{"formula": "BaP8", "sg": "P-1", "case": "free holes", "xc": "HSE06 + spin-orbit coupling", "thermopower S with 1e+18 carriers/cm³ at 600 K [μV/K]": 630, "thermopower S with 1e+19 carriers/cm³ at 600 K [μV/K]": 433, "thermopower S with 1e+20 carriers/cm³ at 600 K [μV/K]": 238, "thermopower S with 1e+21 carriers/cm³ at 600 K [μV/K]": 62}
{"formula": "Ba3Si2B6O16", "sg": "P-1", "case": "electron carriers", "xc": "HSE06 + spin-orbit coupling", "thermopower S with 1e+18 carriers/cm³ at 600 K [μV/K]": -516, "thermopower S with 1e+19 carriers/cm³ at 600 K [μV/K]": -320, "thermopower S with 1e+20 carriers/cm³ at 600 K [μV/K]": -141, "thermopower S with 1e+21 carriers/cm³ at 600 K [μV/K]": -41}
{"formula": "HoSF", "sg": "P4/nmm", "case": "holes", "xc": "r2SCAN + spin-orbit coupling", "thermopower S with 1e+18 carriers/cm³ at 600 K [μV/K]": 613, "thermopower S with 1e+19 carriers/cm³ at 600 K [μV/K]": 416, "thermopower S with 1e+20 carriers/cm³ at 600 K [μV/K]": 231, "thermopower S with 1e+21 carriers/cm³ at 600 K [μV/K]": 105}
{"formula": "HfTi2Ni4As4", "sg": "Pm", "case": "electrons", "xc": "r2SCAN + spin-orbit coupling", "remark": "The undoped crystal's own electrons and holes change the coefficient by 10 μV/K or more up to 10²¹ per cm³ at 300 K, up to 10²¹ at 600 K and up to 10²¹ at 900 K, and the second set's often at heavier doping and lower temperature too. Those values hang on the overlap, and on giving electrons and holes the same relaxation time. r2SCAN can close a real gap. HSE06 gives these bands no gap", "thermopower S with 1e+18 carriers/cm³ at 600 K [μV/K]": -2, "thermopower S with 1e+19 carriers/cm³ at 600 K [μV/K]": -3, "thermopower S with 1e+20 carriers/cm³ at 600 K [μV/K]": -6, "thermopower S with 1e+21 carriers/cm³ at 600 K [μV/K]": -36}
{"formula": "tantalum borate", "sg": "I41/amd", "case": "electron carriers", "xc": "HSE06 + spin-orbit coupling", "thermopower S with 1e+18 carriers/cm³ at 600 K [μV/K]": -847, "thermopower S with 1e+19 carriers/cm³ at 600 K [μV/K]": -648, "thermopower S with 1e+20 carriers/cm³ at 600 K [μV/K]": -450, "thermopower S with 1e+21 carriers/cm³ at 600 K [μV/K]": -250}
{"formula": "WMoS4", "sg": "P-3m1", "case": "free holes", "xc": "HSE06 + spin-orbit coupling", "thermopower S with 1e+18 carriers/cm³ at 600 K [μV/K]": 524, "thermopower S with 1e+19 carriers/cm³ at 600 K [μV/K]": 326, "thermopower S with 1e+20 carriers/cm³ at 600 K [μV/K]": 144, "thermopower S with 1e+21 carriers/cm³ at 600 K [μV/K]": 60}
{"formula": "GaAl3As4", "sg": "P-43m", "case": "holes", "xc": "r2SCAN + spin-orbit coupling", "thermopower S with 1e+18 carriers/cm³ at 600 K [μV/K]": 603, "thermopower S with 1e+19 carriers/cm³ at 600 K [μV/K]": 406, "thermopower S with 1e+20 carriers/cm³ at 600 K [μV/K]": 222, "thermopower S with 1e+21 carriers/cm³ at 600 K [μV/K]": 92}
{"formula": "ZnInAlTe3Se", "sg": "P1", "case": "electron carriers", "xc": "HSE06 + spin-orbit coupling", "thermopower S with 1e+18 carriers/cm³ at 600 K [μV/K]": -551, "thermopower S with 1e+19 carriers/cm³ at 600 K [μV/K]": -356, "thermopower S with 1e+20 carriers/cm³ at 600 K [μV/K]": -180, "thermopower S with 1e+21 carriers/cm³ at 600 K [μV/K]": -62}
{"formula": "MgZn2N2", "sg": "P-3m1", "case": "free holes", "xc": "r2SCAN + spin-orbit coupling", "remark": "The undoped crystal's own electrons and holes change the coefficient by 10 μV/K or more up to 10¹⁸ per cm³ at 600 K and up to 10¹⁹ at 900 K, and the second set's often at heavier doping and lower temperature too. Those values, of which some even have their sign reversed, hang on the gap, and on giving electrons and holes the same relaxation time. r2SCAN usually makes a gap too narrow. HSE06 gives these bands a gap of 1.45 eV", "thermopower S with 1e+18 carriers/cm³ at 600 K [μV/K]": 662, "thermopower S with 1e+19 carriers/cm³ at 600 K [μV/K]": 479, "thermopower S with 1e+20 carriers/cm³ at 600 K [μV/K]": 283, "thermopower S with 1e+21 carriers/cm³ at 600 K [μV/K]": 113}
{"formula": "BaCaSn", "sg": "Pnma", "case": "electron carriers", "xc": "r2SCAN + spin-orbit coupling", "remark": "The undoped crystal's own electrons and holes change the coefficient by 10 μV/K or more up to 10¹⁸ per cm³ at 600 K and up to 10¹⁹ at 900 K, and the second set's often at heavier doping and lower temperature too. Those values hang on the gap, and on giving electrons and holes the same relaxation time. r2SCAN usually makes a gap too narrow. HSE06 gives these bands a gap of 0.57 eV", "thermopower S with 1e+18 carriers/cm³ at 600 K [μV/K]": -354, "thermopower S with 1e+19 carriers/cm³ at 600 K [μV/K]": -275, "thermopower S with 1e+20 carriers/cm³ at 600 K [μV/K]": -123, "thermopower S with 1e+21 carriers/cm³ at 600 K [μV/K]": -72}
{"formula": "Cu2HfTe3", "sg": "C2/m", "case": "free holes", "xc": "HSE06 + spin-orbit coupling", "thermopower S with 1e+18 carriers/cm³ at 600 K [μV/K]": 268, "thermopower S with 1e+19 carriers/cm³ at 600 K [μV/K]": 267, "thermopower S with 1e+20 carriers/cm³ at 600 K [μV/K]": 112, "thermopower S with 1e+21 carriers/cm³ at 600 K [μV/K]": 52}
{"formula": "HgCdTe2", "sg": "I-42d", "case": "free holes", "xc": "HSE06 + spin-orbit coupling", "thermopower S with 1e+18 carriers/cm³ at 600 K [μV/K]": 507, "thermopower S with 1e+19 carriers/cm³ at 600 K [μV/K]": 340, "thermopower S with 1e+20 carriers/cm³ at 600 K [μV/K]": 160, "thermopower S with 1e+21 carriers/cm³ at 600 K [μV/K]": 55}
{"formula": "GaGeSe", "sg": "R-3m", "case": "electron carriers", "xc": "r2SCAN + spin-orbit coupling", "remark": "The undoped crystal's own electrons and holes change the coefficient by 10 μV/K or more up to 10¹⁸ per cm³ at 900 K, and the second set's often at heavier doping and lower temperature too. Those values hang on the gap, and on giving electrons and holes the same relaxation time. r2SCAN usually makes a gap too narrow. HSE06 gives these bands a gap of 0.98 eV", "thermopower S with 1e+18 carriers/cm³ at 600 K [μV/K]": -310, "thermopower S with 1e+19 carriers/cm³ at 600 K [μV/K]": -147, "thermopower S with 1e+20 carriers/cm³ at 600 K [μV/K]": -123}
{"formula": "β-Al2TiO5", "sg": "Cmcm", "case": "electrons", "xc": "r2SCAN + spin-orbit coupling", "thermopower S with 1e+18 carriers/cm³ at 600 K [μV/K]": -735, "thermopower S with 1e+19 carriers/cm³ at 600 K [μV/K]": -537, "thermopower S with 1e+20 carriers/cm³ at 600 K [μV/K]": -342, "thermopower S with 1e+21 carriers/cm³ at 600 K [μV/K]": -172}
{"formula": "zirconium disulfide", "sg": "R-3m", "case": "electron carriers", "xc": "r2SCAN + spin-orbit coupling", "remark": "The undoped crystal's own electrons and holes change the coefficient by 10 μV/K or more up to 10¹⁸ per cm³ at 900 K, and the second set's often at heavier doping and lower temperature too. Those values hang on the gap, and on giving electrons and holes the same relaxation time. r2SCAN usually makes a gap too narrow. HSE06 gives these bands a gap of 1.58 eV", "thermopower S with 1e+18 carriers/cm³ at 600 K [μV/K]": -637, "thermopower S with 1e+19 carriers/cm³ at 600 K [μV/K]": -440, "thermopower S with 1e+20 carriers/cm³ at 600 K [μV/K]": -247, "thermopower S with 1e+21 carriers/cm³ at 600 K [μV/K]": -93}
{"formula": "SrYAgTe2Se", "sg": "Cmcm", "case": "holes", "xc": "r2SCAN + spin-orbit coupling", "remark": "The undoped crystal's own electrons and holes change the coefficient by 10 μV/K or more up to 10¹⁸ per cm³ at 900 K, and the second set's often at heavier doping and lower temperature too. Those values hang on the gap, and on giving electrons and holes the same relaxation time. r2SCAN usually makes a gap too narrow. HSE06 gives these bands a gap of 1.37 eV", "thermopower S with 1e+18 carriers/cm³ at 600 K [μV/K]": 543, "thermopower S with 1e+19 carriers/cm³ at 600 K [μV/K]": 348, "thermopower S with 1e+20 carriers/cm³ at 600 K [μV/K]": 176, "thermopower S with 1e+21 carriers/cm³ at 600 K [μV/K]": 55}
{"formula": "Rb2ThF6", "sg": "P-62m", "case": "electron carriers", "xc": "r2SCAN + spin-orbit coupling", "thermopower S with 1e+18 carriers/cm³ at 600 K [μV/K]": -725, "thermopower S with 1e+19 carriers/cm³ at 600 K [μV/K]": -527, "thermopower S with 1e+20 carriers/cm³ at 600 K [μV/K]": -331, "thermopower S with 1e+21 carriers/cm³ at 600 K [μV/K]": -147}
{"formula": "cubic strontium zirconate", "sg": "Pm-3m", "case": "free holes", "xc": "HSE06 + spin-orbit coupling", "thermopower S with 1e+18 carriers/cm³ at 600 K [μV/K]": 803, "thermopower S with 1e+19 carriers/cm³ at 600 K [μV/K]": 605, "thermopower S with 1e+20 carriers/cm³ at 600 K [μV/K]": 407, "thermopower S with 1e+21 carriers/cm³ at 600 K [μV/K]": 212}
{"formula": "vacancy-ordered double perovskite cesium tellurium bromide", "sg": "Fm-3m", "case": "free holes", "xc": "HSE06 + spin-orbit coupling", "thermopower S with 1e+18 carriers/cm³ at 600 K [μV/K]": 735, "thermopower S with 1e+19 carriers/cm³ at 600 K [μV/K]": 536, "thermopower S with 1e+20 carriers/cm³ at 600 K [μV/K]": 337, "thermopower S with 1e+21 carriers/cm³ at 600 K [μV/K]": 132}
{"formula": "Ni2In-type calcium fluoride", "case": "free holes", "xc": "HSE06 + spin-orbit coupling", "thermopower S with 1e+18 carriers/cm³ at 600 K [μV/K]": 775, "thermopower S with 1e+19 carriers/cm³ at 600 K [μV/K]": 577, "thermopower S with 1e+20 carriers/cm³ at 600 K [μV/K]": 381, "thermopower S with 1e+21 carriers/cm³ at 600 K [μV/K]": 199}
{"formula": "MoO3", "sg": "Pc", "case": "electrons", "xc": "r2SCAN + spin-orbit coupling", "thermopower S with 1e+18 carriers/cm³ at 600 K [μV/K]": -632, "thermopower S with 1e+19 carriers/cm³ at 600 K [μV/K]": -434, "thermopower S with 1e+20 carriers/cm³ at 600 K [μV/K]": -236, "thermopower S with 1e+21 carriers/cm³ at 600 K [μV/K]": -56}
{"formula": "beta-copper(I) iodide", "sg": "P-3m1", "case": "electron carriers", "xc": "r2SCAN + spin-orbit coupling", "thermopower S with 1e+18 carriers/cm³ at 600 K [μV/K]": -411, "thermopower S with 1e+19 carriers/cm³ at 600 K [μV/K]": -221, "thermopower S with 1e+20 carriers/cm³ at 600 K [μV/K]": -82}
{"formula": "CaBi2O6", "sg": "P-31m", "case": "electron carriers", "xc": "r2SCAN + spin-orbit coupling", "thermopower S with 1e+18 carriers/cm³ at 600 K [μV/K]": -463, "thermopower S with 1e+19 carriers/cm³ at 600 K [μV/K]": -269, "thermopower S with 1e+20 carriers/cm³ at 600 K [μV/K]": -105}
{"formula": "BaY2Si2O7F2", "sg": "P-1", "case": "electron carriers", "xc": "HSE06 + spin-orbit coupling", "thermopower S with 1e+18 carriers/cm³ at 600 K [μV/K]": -541, "thermopower S with 1e+19 carriers/cm³ at 600 K [μV/K]": -345, "thermopower S with 1e+20 carriers/cm³ at 600 K [μV/K]": -168, "thermopower S with 1e+21 carriers/cm³ at 600 K [μV/K]": -71}
{"formula": "calcium zirconium borate", "sg": "R-3", "case": "electron carriers", "xc": "HSE06 + spin-orbit coupling", "thermopower S with 1e+18 carriers/cm³ at 600 K [μV/K]": -757, "thermopower S with 1e+19 carriers/cm³ at 600 K [μV/K]": -559, "thermopower S with 1e+20 carriers/cm³ at 600 K [μV/K]": -362, "thermopower S with 1e+21 carriers/cm³ at 600 K [μV/K]": -171}
{"formula": "W2MoS6", "sg": "P3m1", "case": "free holes", "xc": "HSE06 + spin-orbit coupling", "thermopower S with 1e+18 carriers/cm³ at 600 K [μV/K]": 536, "thermopower S with 1e+19 carriers/cm³ at 600 K [μV/K]": 339, "thermopower S with 1e+20 carriers/cm³ at 600 K [μV/K]": 153, "thermopower S with 1e+21 carriers/cm³ at 600 K [μV/K]": 61}
{"formula": "Cu2CdGeSeS3", "sg": "Cm", "case": "electron carriers", "xc": "HSE06 + spin-orbit coupling", "thermopower S with 1e+18 carriers/cm³ at 600 K [μV/K]": -354, "thermopower S with 1e+19 carriers/cm³ at 600 K [μV/K]": -172, "thermopower S with 1e+20 carriers/cm³ at 600 K [μV/K]": -62}
{"formula": "Ba2Sr2P2O", "sg": "I4/mmm", "case": "free holes", "xc": "HSE06 + spin-orbit coupling", "thermopower S with 1e+18 carriers/cm³ at 600 K [μV/K]": 550, "thermopower S with 1e+19 carriers/cm³ at 600 K [μV/K]": 356, "thermopower S with 1e+20 carriers/cm³ at 600 K [μV/K]": 188, "thermopower S with 1e+21 carriers/cm³ at 600 K [μV/K]": 97}
{"formula": "Hf3SnO8", "sg": "P2", "case": "holes", "xc": "HSE06 + spin-orbit coupling", "thermopower S with 1e+18 carriers/cm³ at 600 K [μV/K]": 840, "thermopower S with 1e+19 carriers/cm³ at 600 K [μV/K]": 642, "thermopower S with 1e+20 carriers/cm³ at 600 K [μV/K]": 444, "thermopower S with 1e+21 carriers/cm³ at 600 K [μV/K]": 250}
{"formula": "malayaite (CaSnSiO5)", "case": "electron carriers", "xc": "r2SCAN + spin-orbit coupling", "thermopower S with 1e+18 carriers/cm³ at 600 K [μV/K]": -478, "thermopower S with 1e+19 carriers/cm³ at 600 K [μV/K]": -284, "thermopower S with 1e+20 carriers/cm³ at 600 K [μV/K]": -114}